La3GaO(110) in C2/m, film 12.4 angstroms in thickness; DFT-PBEsol; surface energy: 0.9 J/m²
Cu2CdSiSeTe3 in Cm; SevenNet-l3i5 (machine-learned potential); volume: 27 Å³ per atom
C5Ge2Si3 in R3m; DFT (LDA); formation energy: 0.5 eV per atom
CaRu2Ge2 in I4/mmm, dilute Sb solute; DFT-r2SCAN (remark: it replaces Ge; with a chemical potential of -1.0 eV for the replaced atom); heat of solution from its element: -0.62 eV